Computed values

According to r2SCAN, quasi-harmonic to first order, at constant pressure, with the electrons' part, if any, AlSi2As in No. 156 has a r2SCAN-calculated heat capacity Cp at 300 K of 84.4 J/(mol K).
At the harmonic phonons (r2SCAN+U, with PBEsol+U's Born charges) level, Mg3MnO4 in No. 166 shows a largest imaginary phonon frequency (r2SCAN+U, reported as negative, 0 if none) of 0 1/cm, a phonon ω_max (r2SCAN+U) of 692 1/cm, a ⟨ωph⟩ (r2SCAN+U) of 365 1/cm, a high-to-low edge ratio of the lowest vibrational band gap in r2SCAN with a Hubbard U correction (1 if no gap exists) of 1, an E_ZPE (r²SCAN+U) of 67.8 meV/atom and a r2SCAN+U vibrational entropy S_vib at 298 K of 126.4 J/(mol K).
According to PBEsol+DMFT, gamma'-MoC in No. 194 has a Sommerfeld coefficient γ of 1.540 mJ/(mol K²). As measured, MoC (phase not stated) has a Sommerfeld coefficient of 4.4 mJ/(mol K²) (nearly stoichiometric, composition closest to 1:1).
At the PBEsol+DMFT level, Ru5Co4Ni in No. 83 shows a Sommerfeld coefficient γ of 59.30 mJ/(mol K²).
According to PET-OMAD-S (machine-learned potential), K2AuSb in No. 63 has a softest optical mode frequency at q = 0 (negative if unstable) of 26.85 1/cm, an average linear CTE at 300 K of 47.02 ×10⁻⁶ K⁻¹, a thermodynamic Grüneisen parameter γth at 300 K of 1.833, an isobaric heat capacity Cp at T = 300 K of 105.60 J/(mol K) and a S(298.15 K) of 202.76 J/(mol K).
At the r²SCAN level, Fe5Ge2 in P63cm shows an energy above the ground-state hull of 76 meV/atom, an E_coh of 4.44 eV per atom, an electronic DOS g(EF) of 0.51 per eV per atom, a band value of the electronic specific heat coefficient of 8.47 mJ/(mol K²) and a mass density of 7.94 g/cm^3.
At the r2SCAN+rVV10 level, Ba3As2O in Pbam shows a 50 K vibrational entropy of 43.8 J/(mol K), a 100 K vibrational entropy of 108.6 J/(mol K), a 200 K vibrational entropy of 195.6 J/(mol K), a 298 K vibrational entropy of 252.0 J/(mol K), a 600 K vibrational entropy of 354.0 J/(mol K) and a 1000 K vibrational entropy of 430.2 J/(mol K).
According to r²SCAN, Zr3Fe8Zn in No. 160 has an energy above the ground-state hull of 47 meV/atom, an E_coh of 4.79 eV per atom, an electronic DOS g(EF) of 0.74 per eV per atom, a band value of the electronic specific heat coefficient of 20.9 mJ/(mol K²) and a mass density of 7.60 g/cm^3.
According to r²SCAN, Ag2Mo3OSe6 in No. 189 has an energy above the ground-state hull of 470 meV/atom, an E_coh of 3.68 eV per atom, an electronic DOS g(EF) of 0.09 per eV per atom, a band value of the electronic specific heat coefficient of 2.5 mJ/(mol K²) and a mass density of 7.03 g/cm^3.
At the r²SCAN level, Na2Zn(PO4)(OH) in No. 14 shows a heat capacity at constant volume (50 K) of 35 J/(mol K), a heat capacity at constant volume (100 K) of 83 J/(mol K), a heat capacity at constant volume (200 K) of 138 J/(mol K), a heat capacity at constant volume (298 K) of 170 J/(mol K), a heat capacity at constant volume (600 K) of 214 J/(mol K) and a heat capacity at constant volume (1000 K) of 231 J/(mol K).
According to r²SCAN, La2Sc3 in No. 166 has an energy above the ground-state hull of 102 meV/atom, an E_coh of 3.89 eV per atom, an electronic DOS g(EF) of 0.99 per eV per atom, a band value of the electronic specific heat coefficient of 11.65 mJ/(mol K²) and a mass density of 4.71 g/cm^3.
At the r2SCAN+rVV10 level, BaSrGaGeN in No. 11 shows a 50 K vibrational entropy of 23.0 J/(mol K), a 100 K vibrational entropy of 67.0 J/(mol K), a 200 K vibrational entropy of 133.0 J/(mol K), a 298 K vibrational entropy of 177.5 J/(mol K), a 600 K vibrational entropy of 261.0 J/(mol K) and a 1000 K vibrational entropy of 324.0 J/(mol K).
At the r²SCAN level, KSbO2 in No. 15 shows a heat capacity at constant volume (50 K) of 25.2 J/(mol K), a heat capacity at constant volume (100 K) of 48.8 J/(mol K), a heat capacity at constant volume (200 K) of 72.8 J/(mol K), a heat capacity at constant volume (298 K) of 84.4 J/(mol K), a heat capacity at constant volume (600 K) of 95.2 J/(mol K) and a heat capacity at constant volume (1000 K) of 98.0 J/(mol K).
According to r²SCAN, Mn5Rh in No. 65 has an energy above the ground-state hull of 22 meV/atom, an E_coh of 3.80 eV per atom, an electronic DOS g(EF) of 0.52 per eV per atom, a band value of the electronic specific heat coefficient of 7.38 mJ/(mol K²) and a mass density of 7.39 g/cm^3.
At the r²SCAN level, EuGaAl3 in No. 107 shows an energy above the ground-state hull of 0.0 meV/atom, an E_coh of 3.57 eV per atom, an electronic DOS g(EF) of 0.31 per eV per atom, a band value of the electronic specific heat coefficient of 3.65 mJ/(mol K²) and a mass density of 4.92 g/cm^3.
At the r²SCAN level, Hf2ZnSi2 in No. 12 shows an energy above the ground-state hull of 70 meV/atom, an E_coh of 5.32 eV per atom, an electronic DOS g(EF) of 0.24 per eV per atom, a band value of the electronic specific heat coefficient of 2.75 mJ/(mol K²), a mass density of 9.75 g/cm^3 and an E_form (SOC) of -0.618 eV per atom.